Co2HfSi2 (I4/mmm, tetragonal), applied [100]–[001] shear of +3.6%; PBEsol; lowest optical phonon at the zone centre (negative if imaginary) 132.5 cm⁻¹